DFT results

1. YHf5 (space group P-62m): r²SCAN Hf–Hf nearest-neighbor distance 3.14 angstrom, Y–Hf nearest-neighbor distance 3.24 angstrom
2. Sb4Te3S3 (space group Pmc21): HSE06 calculated direct gap Eg^dir 0.76 eV
3. MgBi2O6 (space group P-31m): HSE06 cell volume per atom 12.8 Å³ per atom
4. Ti5Ta5Mo2 (space group C2/m): r²SCAN number of electrons in occupied 3d states per Ti atom 2.8, occupied Ti 3d band center relative to the Fermi level -1.33 eV, number of electrons in occupied 5d states per Ta atom 4.1, occupied Ta 5d band center relative to the Fermi level -1.78 eV, number of electrons in occupied 4d states per Mo atom 5.5, occupied Mo 4d band center relative to the Fermi level -1.70 eV